Simulation summary

| Formula | Symmetry | Theory | Nearest neighbours (Ir–Si) [Å] | Nearest neighbours (Ni–Si) [Å] | Nearest neighbours (Sr–Si) [Å] |
|---|---|---|---|---|---|
| IrNiSrSi$_2$ | #119 | r2SCAN | 2.36 | 2.36 | 3.20 |